Formula  Symmetry  Functional  Result
ScRh6GeP3  P-6, No. 174  r2SCAN  Ge 4p orbital occupancy per atom 2.8; barycentre of the filled part of the Ge 4p band referenced to the Fermi energy -4.66 eV; P 3p orbital occupancy per atom 3.4; barycentre of the filled part of the P 3p band referenced to the Fermi energy -5.12 eV
YPdAgSi2  I-4m2, No. 119  r2SCAN  Y 4d orbital occupancy per atom 2.1; barycentre of the filled part of the Y 4d band referenced to the Fermi energy -2.62 eV; Pd 4d orbital occupancy per atom 9.3; barycentre of the filled part of the Pd 4d band referenced to the Fermi energy -3.63 eV; Ag 4d orbital occupancy per atom 9.7; barycentre of the filled part of the Ag 4d band referenced to the Fermi energy -5.85 eV
Cs2PtBr4Cl2  I4/mmm, No. 139  r2SCAN+rVV10  Cl 3p orbital occupancy per atom 5.5; mean energy of the filled chlorine 3p states measured from the valence band edge -2.07 eV
CaMnP2O7  P21/c  r2SCAN+U  Mn 3d orbital occupancy per atom 5.2; mean energy of the filled manganese 3d states measured from the valence band edge -2.16 eV; P 3p orbital occupancy per atom 1.1; mean energy of the filled phosphorus 3p states measured from the valence band edge -6.37 eV; O 2p orbital occupancy per atom 5.1; mean energy of the filled oxygen 2p states measured from the valence band edge -4.01 eV
SnVF2  C2/m, No. 12  r2SCAN+U+rVV10  F 2p orbital occupancy per atom 5.6; barycentre of the filled part of the F 2p band referenced to the Fermi energy -7.57 eV
C4H5CuN2S3  P21/c  r2SCAN+rVV10  H 1s orbital occupancy per atom 0.6; mean energy of the filled hydrogen 1s states measured from the valence band edge -6.80 eV; S 3p orbital occupancy per atom 4.2; mean energy of the filled sulfur 3p states measured from the valence band edge -3.83 eV
C2H8AsNO6  P2_1/c, No. 14  r2SCAN+rVV10  C 2p orbital occupancy per atom 2.3; mean energy of the filled carbon 2p states measured from the valence band edge -5.07 eV; H 1s orbital occupancy per atom 0.5; mean energy of the filled hydrogen 1s states measured from the valence band edge -6.03 eV; As 4s orbital occupancy per atom 0.6; mean energy of the filled arsenic 4s states measured from the valence band edge -8.86 eV
TaV2W2  R-3m, No. 166  r2SCAN  Ta 5d orbital occupancy per atom 4.1; barycentre of the filled part of the Ta 5d band referenced to the Fermi energy -2.23 eV; V 3d orbital occupancy per atom 3.9; barycentre of the filled part of the V 3d band referenced to the Fermi energy -1.42 eV; W 5d orbital occupancy per atom 5.1; barycentre of the filled part of the W 5d band referenced to the Fermi energy -2.17 eV
Ba2LaYSe4  P2/m  r2SCAN+rVV10  Se 4p orbital occupancy per atom 4.9; barycentre of the filled part of the Se 4p band referenced to the Fermi energy -4.22 eV
Zr12AuAl3  P4/mmm, No. 123  r2SCAN  Zr 4d orbital occupancy per atom 3.1; barycentre of the filled part of the Zr 4d band referenced to the Fermi energy -1.48 eV; Au 5d orbital occupancy per atom 9.5; barycentre of the filled part of the Au 5d band referenced to the Fermi energy -4.86 eV; Al 3p orbital occupancy per atom 2.4; barycentre of the filled part of the Al 3p band referenced to the Fermi energy -2.21 eV
Y3Ir2Sn3  Cmcm, No. 63  r2SCAN  Sn 5p orbital occupancy per atom 2.9; barycentre of the filled part of the Sn 5p band referenced to the Fermi energy -2.91 eV
PuBr2Cl4  C2/m  r2SCAN+rVV10  Pu 6d orbital occupancy per atom 2.1; Pu 5f orbital occupancy per atom 5.0; mean energy of the filled plutonium 5f states measured from the valence band edge -2.05 eV; Br 4p orbital occupancy per atom 5.0; mean energy of the filled bromine 4p states measured from the valence band edge -2.07 eV; Cl 3p orbital occupancy per atom 5.2
ordered Ba0.5Sr0.5Mg3  Amm2, No. 38  r2SCAN  Ba 5p orbital occupancy per atom 6.0; barycentre of the filled part of the Ba 5p band referenced to the Fermi energy -13.85 eV
La2Rh3Pt  R-3m, No. 166  r2SCAN  La 5d orbital occupancy per atom 2.2; barycentre of the filled part of the La 5d band referenced to the Fermi energy -2.92 eV; La 4f orbital occupancy per atom 0.2; barycentre of the filled part of the La 4f band referenced to the Fermi energy -2.07 eV; Rh 4d orbital occupancy per atom 8.3; barycentre of the filled part of the Rh 4d band referenced to the Fermi energy -2.39 eV
Sc4PSe3  Cmmm, No. 65  r2SCAN  Sc 3d orbital occupancy per atom 1.9; barycentre of the filled part of the Sc 3d band referenced to the Fermi energy -3.28 eV; P 3p orbital occupancy per atom 4.1; barycentre of the filled part of the P 3p band referenced to the Fermi energy -3.80 eV; Se 4p orbital occupancy per atom 4.8; barycentre of the filled part of the Se 4p band referenced to the Fermi energy -4.95 eV
C6H4IN3  Cmce, No. 64  r2SCAN+rVV10  I 5p orbital occupancy per atom 4.7; mean energy of the filled iodine 5p states measured from the valence band edge -2.80 eV